Simulation summary

Ba2TaRuO6 (P4/mmm) was studied in DFT-LDA (remark: another spin order may be lower), where its magnetic moment equals 0.59 μB/formula unit.

Within r²SCAN, KNa2AuO2 (Pnnm) is found to have a magnetic moment of 0.00 μB/formula unit.

Within rev-vdW-DF2, Co2Al2PbSi (Imma) (remark: another spin order may be lower) is found to have a magnetic moment of 0.98 μB/formula unit.

Co4Ag3Al (Cm) was studied in r²SCAN (remark: another spin order may be lower), where its magnetic moment equals 6.71 μB/formula unit.

Within r²SCAN, FeInN2 (Pna2_1) is found to have a magnetic moment of 0.00 μB/formula unit.

Within r2SCAN+U, Fe2SiO4 (R-3) is found to have a magnetic moment of 0.00 μB/formula unit.

Within r²SCAN, YAu2Zn9 (I4_1/amd) is found to have a magnetic moment of 0.00 μB/formula unit.

Fe2Pb (P6_3/mmc) was studied in revTPSS (remark: another spin order may be lower), where its magnetic moment equals 4.75 μB/formula unit.

Within r²SCAN, KSm(CO3)2 (R-3) (remark: 4f moments left out) is found to have a magnetic moment of 0.00 μB/formula unit.

Within PBE+U, Li3Fe4SnO8 (P-1) (remark: another spin order may be lower) is found to have a magnetic moment of 0.99 μB/formula unit.

LaMg2FeNi8 (R-3m) was studied in r²SCAN, where its magnetic moment equals 5.82 μB/formula unit.

Hg2Pd2Se3S (P1) was studied in vdW-DF-cx, where its magnetic moment equals 0.00 μB/formula unit.

Within r2SCAN+rVV10, HfZr2N2H (P-3m1) (remark: the magnetic order is undecided) is found to have a magnetic moment of 0.2 μB/formula unit.

Within r2SCAN+rVV10, PtGeSe (P2_13) is found to have a magnetic moment of 0.00 μB/formula unit.

Within GGA-PBE, LiCuAl (P-62m) is found to have a magnetic moment of 0.00 μB/formula unit.

Within r2SCAN+U, KMnCl2F (P4/mmm) is found to have a magnetic moment of 0.00 μB/formula unit.

Within r²SCAN, Y2Ti3MoO12 (P2_1) is found to have a magnetic moment of 0.00 μB/formula unit.

Within r2SCAN+rVV10, HgIrTe2Cl (Pc) is found to have a magnetic moment of 0.00 μB/formula unit.

TaNb4Se2S2 (C2/m) was studied in r2SCAN+rVV10, where its magnetic moment equals 0.00 μB/formula unit.

NdZn11 (I4_1/amd) was studied in r²SCAN (remark: 4f moments left out), where its magnetic moment equals 0.00 μB/formula unit.

Within r2SCAN+rVV10, Cs2NiO3 (Cmme) is found to have a magnetic moment of 0.00 μB/formula unit.

Zn3InAlN4 (P6_3mc) was studied in r²SCAN, where its magnetic moment equals 0.00 μB/formula unit.

Within r²SCAN, V5Al3N (P6_3/mcm) is found to have a magnetic moment of 0.00 μB/formula unit.

Within r2SCAN+rVV10, BiInWSe5 (P3) is found to have a magnetic moment of 0.00 μB/formula unit.